formula; theory; remark; S_vib(300 K) [k_B per atom]; vibrational zero-point energy [meV/atom]
amorphous Si55B36Zr9 oxide; r2SCAN+rVV10; a learned potential made the glass; 1.76; 109